Simulation summary

AlNi2Ti2 [P4/mbm], silver replacing nickel (Ag_Ni), 1 in every 12 substituted
functional: LDA
density of states N(E) averaged over approximately E_F ± 0.4 eV: 0.732 states/eV per atom

AlNiCoFe [F-43m]
functional: r²SCAN
net magnetic moment μ: 1.33 Bohr magnetons per atom

rock-salt lead telluride
functional: PBE0
calculated band-gap energy: 1.72 eV
measured: band gap = 0.31 eV (direct)

Sc3WZn2 [P4/mmm]
functional: HSE12s
remark: doubtful: it relaxed to a cell whose proportions differ from the given one's by over 8%
volume: 18.9 Å3/atom

In3AsSb2 [P-3m1], -1.6% uniaxial strain parallel to [0001]
functional: r²SCAN
unit cell dimension a: 4.191 Å
cell length c: 20.78 Å
crystallographic density D_x: 6.964 g/cm³
mean NN distance: 2.941 Å
smallest first-neighbour distance of antimony: 2.994 Å
longest center-to-vertex distance in the Sb coordination polyhedron: 3.083 Å

Mn3V2Nb [P4/mmm]
functional: r²SCAN
interband ε_2 at 3 eV: 19
interband ε_2 at 5 eV: 10

Na2CaGeCl6 [R3], at 0.5 GPa
functional: r²SCAN
dilatation ΔV/V: -1.639 %

UPm2Cs2S6 [C2/m]
functional: r2SCAN+rVV10
remark: 4f levels left out
energy above hull (E_hull): 13 meV atom⁻¹
crystallographic density D_x: 4.58 g/cm³
total magnetization excluding 4f moments: 0.00 μB per formula unit
formation energy with SOC: -2.037 eV/atom

La0.875Sc0.125VO4 [I41/amd], random alloy
functional: HSE06
calculated E_gap with SO coupling: 4.48 eV
calculated band-gap bowing: 0.65 eV

SnRhS [P2_1/c]
functional: HSE06 + spin-orbit coupling
thermoelectric power of the undoped crystal along its least conducting principal axis at 300 K: 639 μV/K
thermoelectric power of the undoped crystal along its least conducting principal axis at 600 K: 308 μV/K
thermoelectric power of the undoped crystal along its least conducting principal axis at 900 K: 263 μV/K

pyrochlore calcium pyroantimonate
functional: HSE06
calculated band-gap energy: 1.44 eV
measured: Ca2Sb2O7 (weberite, Imma): band gap = 3.9 eV

Hf2Ni5N [P21/m]
functional: r²SCAN
calculated band-gap energy: 0.00 eV

LiBeP [P4/nmm], C on P's site, in the growth that favours it most
functional: r2SCAN with HSE06 band edges
defect formation enthalpy with the Fermi energy at midgap: 1.61 eV

ilmenite-type MgGeO3 [R-3], neutral O vacancy
functional: r²SCAN
change in net spin moment caused by a single vacancy: 0.00 Bohr magnetons

Ta5GeSi2 [I4/mcm], (102) surface
functional: r²SCAN
electron work function: 4.27 eV

Hg0.25Mg0.75S/Hg0.3125Zn0.6875S heterostructure, pseudomorphic on GaAs(001)
functional: HSE06 + spin-orbit coupling
conduction band offset E_c(Hg0.3125Zn0.6875S) − E_c(Hg0.25Mg0.75S): -0.315 eV
valence band offset E_v(Hg0.25Mg0.75S) − E_v(Hg0.3125Zn0.6875S): -0.594 eV
calculated energy gap of Hg0.25Mg0.75S: 2.880 eV
calculated energy gap of Hg0.3125Zn0.6875S: 1.971 eV